Simulation summary

| formula | symmetry | system | theory | WF [eV] |
|---|---|---|---|---|
| RhIr₂(0001) surface | No. 164 | 19.8 Å thin film | TM | 5.5 |
| In4Te3Se | P2/c | (121) surface, ending in In4Te3Se over In4Te3Se | r²SCAN+rVV10 | 4.5 |
| AlAg(100) surface | No. 129 | 5.7 Å thin film | TASK | 3.8 |
| Ti₃SiN(011) surface | No. 63 | - | r²SCAN | 3.7 |